DFT results

Co2NiPd (P4/nmm) by PET-OMat-S (machine-learned potential) → lowest optical phonon frequency at Γ (imaginary shown as negative) 74.55 cm⁻¹
Ga2Te3 (I41md), -0.75% biaxial strain parallel to (001) by HSE → calculated minimum direct band gap 1.815 eV
Ca2Au3Ga6 (P-62m) by r²SCAN → interband ε2 at 3 eV 13, interband ε2 at 5 eV 5.2
Sc5Ni4Rh (P4/mmm) by r²SCAN → average Bader charge of Sc 1.50 e, average Bader charge of Ni -1.47 e, average Bader charge of Rh -1.63 e
Y3MgRh8 (R3m) by r²SCAN → density of states at the Fermi energy 0.56 per eV per atom
crystalline Pt3Nb on amorphous HfO2 with 7 O/nm² between them by r²SCAN with HSE06 band edges (remark: a learned potential made the glass; doubtful) → hole Schottky barrier 2.375 eV
Sc4RhPd2 (Cmmm) by r²SCAN → V/N 19.4 A^3/atom
Na2CuH3 (Cmce), H_i by r²SCAN with HSE06 band edges → (+1/0) defect level above the top of the valence band 1.74 eV, donor ionization energy (+1/0) 1.91 eV, acceptor ionization energy (0/−1) 1.82 eV, (0/−1) defect level below the bottom of the conduction band 1.82 eV
Ti4CuAl5 (P4/mmm) by MACE-MPA-0 (machine-learned potential) → compression modulus 127 GPa
Mg(BF4)2 (C2/m) by r²SCAN+rVV10 → single-crystal elastic constant C44 13.7 GPa, single-crystal elastic constant C55 20.2 GPa, single-crystal elastic constant C66 7.8 GPa, single-crystal elastic constant C15 -8.7 GPa, single-crystal elastic constant C25 -3.7 GPa, single-crystal elastic constant C35 -2.6 GPa
amorphous germanium-phosphorus-tellurium-selenium (15 at.% Ge, 10 at.% P, 35 at.% Te and 40 at.% Se) by r²SCAN+rVV10 (remark: a learned potential made the glass) → harmonic vibrational heat capacity per unit mass at 100 K 0.196 J g⁻¹ K⁻¹, harmonic vibrational heat capacity per unit mass at 150 K 0.230 J g⁻¹ K⁻¹, harmonic vibrational heat capacity per unit mass at 200 K 0.247 J g⁻¹ K⁻¹, harmonic vibrational heat capacity per unit mass at 250 K 0.256 J g⁻¹ K⁻¹, harmonic vibrational heat capacity per unit mass at room temperature 0.262 J g⁻¹ K⁻¹, harmonic vibrational heat capacity per unit mass at 400 K 0.268 J g⁻¹ K⁻¹
In2SnTe (I-42d) by r²SCAN+rVV10 → E_hull 21 meV/atom, cohesion energy 3.02 eV per atom, ρ_calc 5.51 g/cm3, formation energy with SOC -0.198 eV per atom
Cs3La3CeS8 (R-3m) by r²SCAN+rVV10 shifted to the HSE06 gap → calculated absorption edge offset above Eg 0.21 eV, direct-transition absorption onset at α = 10 × 10⁴ cm⁻¹ 2.93 eV, direct absorption coefficient at 589 nm 0.00 per μm, photovoltaic efficiency limit of a 0.5 μm film from direct optical transitions 7.4 %
Sb2O2Se (I4/mmm) by HSE → calculated band gap 0.59 eV
Sr3Au2Al3 (Cmcm) by r²SCAN → density of states at the Fermi energy 0.61 per eV per atom
AgZnRhF6 (P-31c) by r²SCAN → static dielectric constant 6.1